{"compound": "ZrTi₂Cr₃Ge₃", "space_group": "No. 38", "method": "r2SCAN meta-GGA", "density [g/cm³]": 6.57, "energy above competing phases [meV/atom]": 58, "cohesive energy [eV/atom]": 4.59, "states at Fermi level [per eV per atom]": 0.41}
{"compound": "MnGeS₃", "space_group": "No. 81", "method": "r2SCAN+rVV10", "density [g/cm³]": 3.30, "energy above competing phases [meV/atom]": 16, "cohesive energy [eV/atom]": 4.03}
{"compound": "AuAsI", "space_group": "P-1", "method": "r2SCAN+rVV10", "density [g/cm³]": 7.31, "energy above competing phases [meV/atom]": 32, "cohesive energy [eV/atom]": 2.84}
{"compound": "NiTi₂NbN₅", "space_group": "No. 12", "method": "r2SCAN meta-GGA", "density [g/cm³]": 5.38, "energy above competing phases [meV/atom]": 93, "cohesive energy [eV/atom]": 6.05, "states at Fermi level [per eV per atom]": 0.31}
{"compound": "SrAg₄Ga₂", "space_group": "No. 139", "method": "r2SCAN+rVV10", "density [g/cm³]": 8.12, "energy above competing phases [meV/atom]": 108, "cohesive energy [eV/atom]": 3.11, "states at Fermi level [per eV per atom]": 0.32}
{"compound": "Pb₄P₅N₃", "space_group": "No. 146", "method": "r2SCAN meta-GGA", "density [g/cm³]": 6.535, "mean distance to the nearest neighbour [Å]": 2.009, "lattice constant a [Å]": 9.792, "lattice constant c [Å]": 9.415, "mean distance from the Pb site to its 6 nearest neighbours [Å]": 2.906}
{"compound": "CuVO₃", "space_group": "No. 161", "method": "r2SCAN+U+rVV10", "density [g/cm³]": 5.45}
{"compound": "Ti₂SiN", "space_group": "No. 194", "method": "r2SCAN meta-GGA", "density [g/cm³]": 4.68, "energy above competing phases [meV/atom]": 59, "cohesive energy [eV/atom]": 6.01, "states at Fermi level [per eV per atom]": 0.33}
{"compound": "TiZn4", "space_group": "R-3m", "method": "r2SCAN meta-GGA", "density [g/cm³]": 7.00, "cohesive energy [eV/atom]": 2.18, "states at Fermi level [per eV per atom]": 0.463}
{"compound": "InGa₆Sn", "space_group": "No. 38", "method": "r2SCAN meta-GGA", "density [g/cm³]": 6.55}
{"compound": "BaAs2P", "space_group": "C2/m", "method": "r2SCAN meta-GGA", "density [g/cm³]": 4.90, "energy above competing phases [meV/atom]": 24, "cohesive energy [eV/atom]": 3.57}
{"compound": "Y₂CuGe₃", "space_group": "No. 69", "method": "r2SCAN+rVV10", "density [g/cm³]": 6.47, "energy above competing phases [meV/atom]": 15, "cohesive energy [eV/atom]": 4.93, "states at Fermi level [per eV per atom]": 0.26}
{"compound": "AgPt₂S₃", "space_group": "No. 166", "method": "r2SCAN meta-GGA", "density [g/cm³]": 8.55, "energy above competing phases [meV/atom]": 43, "states at Fermi level [per eV per atom]": 0.04}
{"compound": "SrCu₂O₄", "space_group": "No. 88", "method": "r2SCAN meta-GGA", "density [g/cm³]": 5.52, "energy above competing phases [meV/atom]": -90, "cohesive energy [eV/atom]": 4.46}
{"compound": "SmRuGe", "space_group": "P4/nmm", "method": "r2SCAN meta-GGA", "density [g/cm³]": 8.71, "energy above competing phases [meV/atom]": 33, "states at Fermi level [per eV per atom]": 0.70}
{"compound": "orthorhombic strontium zirconium trioxide", "space_group": "No. 62", "method": "r2SCAN+rVV10", "density [g/cm³]": 5.47, "energy above competing phases [meV/atom]": -41, "cohesive energy [eV/atom]": 6.95, "experiment": "density 5.45 g/cm³"}
{"compound": "amorphous La45Si34Al21 oxide", "method": "r2SCAN+rVV10", "remark": "a learned potential made the glass", "density [g/cm³]": 4.546, "Young's modulus [GPa]": 80.681, "mean coordination of the cations": 5.522, "mean bond length [Å]": 2.190, "formation energy [eV/atom]": -3.421}
{"compound": "HfZr3C2", "space_group": "R-3m", "method": "r2SCAN meta-GGA", "density [g/cm³]": 7.66, "energy above competing phases [meV/atom]": 6, "cohesive energy [eV/atom]": 7.19, "states at Fermi level [per eV per atom]": 0.30}
{"compound": "amorphous Si₀.₇₅Zr₀.₂₅O₀.₅₈N₀.₉₄₇", "method": "r2SCAN+rVV10", "remark": "a learned potential made the glass", "density [g/cm³]": 3.62}
{"compound": "BiAlO3", "space_group": "Pcca", "method": "r2SCAN meta-GGA", "density [g/cm³]": 7.07, "cohesive energy [eV/atom]": 5.15, "experiment": "BiAlO3 (perovskite, R3c): density 8.201 g/cm³ (from unit-cell volume)"}
{"compound": "AlBO3", "space_group": "Cc", "method": "r2SCAN meta-GGA", "density [g/cm³]": 2.50, "cohesive energy [eV/atom]": 6.47}
{"compound": "amorphous Ge₄₄Si₂₃Se₃₃ (at.%)", "method": "r2SCAN+rVV10", "remark": "a learned potential made the glass", "density [g/cm³]": 4.279, "Young's modulus [GPa]": 51.0, "mean coordination": 3.35, "mean bond length [Å]": 2.416, "formation energy [eV/atom]": -0.0421}
{"compound": "Y4SbTe3S", "space_group": "Cm", "method": "r2SCAN meta-GGA", "density [g/cm³]": 5.384, "mean distance to the nearest neighbour [Å]": 2.949, "lattice constant a [Å]": 14.18, "lattice constant b [Å]": 4.235, "lattice constant c [Å]": 10.46, "β of the conventional cell [°]": 118.8}
{"compound": "ZrSn₂S₂Se₄", "space_group": "No. 156", "method": "r2SCAN+rVV10", "density [g/cm³]": 5.246, "mean distance to the nearest neighbour [Å]": 2.660, "lattice constant a [Å]": 3.760, "lattice constant c [Å]": 18.32, "mean distance from the Zr site to its 6 nearest neighbours [Å]": 2.686}
{"compound": "amorphous Ti₅₅Zr₁₄Y₁₂N₁₉ (at.%)", "method": "r2SCAN meta-GGA", "remark": "a learned potential made the glass", "density [g/cm³]": 4.983, "formation energy [eV/atom]": -0.558}
{"compound": "Li₃₁Mg₈Mn₇N₂₈", "space_group": "No. 1", "method": "r2SCANh", "density [g/cm³]": 2.69, "energy above competing phases [meV/atom]": 44}
{"compound": "amorphous (In₂O₃)₀.₂₂₇(MgO)₀.₃₃₁(SnO₂)₀.₂₃₃(WO₃)₀.₂₀₉", "method": "r2SCAN+rVV10", "remark": "a learned potential made the glass", "density [g/cm³]": 6.28}
{"compound": "Nb₂CH", "space_group": "No. 166", "method": "r2SCAN meta-GGA", "density [g/cm³]": 7.67, "energy above competing phases [meV/atom]": 29, "cohesive energy [eV/atom]": 6.24, "states at Fermi level [per eV per atom]": 0.38}
{"compound": "YZr₄N₄", "space_group": "No. 12", "method": "r2SCAN meta-GGA", "density [g/cm³]": 6.72, "energy above competing phases [meV/atom]": 38, "cohesive energy [eV/atom]": 6.85, "states at Fermi level [per eV per atom]": 0.44}
{"compound": "TiS₂ (titanium disulphide)", "space_group": "No. 12", "method": "r2SCAN+rVV10", "density [g/cm³]": 2.99, "energy above competing phases [meV/atom]": 33, "cohesive energy [eV/atom]": 5.17, "states at Fermi level [per eV per atom]": 0.01, "experiment": "TiS2 (P-3m1): cohesive energy 4.94 eV per atom (heats of formation); TiS2 (hexagonal, P-3m1): density 3.22 g/cm³"}
{"compound": "amorphous (In₂O₃)₀.₈₅₂(SiO₂)₀.₁₄₈", "method": "r2SCAN+rVV10", "remark": "a learned potential made the glass", "density [g/cm³]": 6.53}
{"compound": "Cr2O4F", "space_group": "P4/n", "method": "r2SCAN meta-GGA", "density [g/cm³]": 3.83, "energy above competing phases [meV/atom]": 17, "cohesive energy [eV/atom]": 4.91}